First-principles data

WSeS (P-3m1) / GFN1-xTB (tight binding) / conventional cell volume 214.4 Å³ / number of formula units Z 4 / volume per atom 17.86 Å³